Simulation summary

Compound, Space group, Functional, Hole mobility from full matrix elements [cm²/(V s)]
Mg2Al2Se5, P-3m1, "full matrix elements in PBEsol, on HSE06's bands", 23